Calculated properties

crystal  symmetry  method  conventional cell volume (hexagonal axes) [Å³]  number of atoms in the cell  volume per atom [Å³]
La$_{2}$O  R$\bar{3}$m  r²SCAN  232.9  9  25.88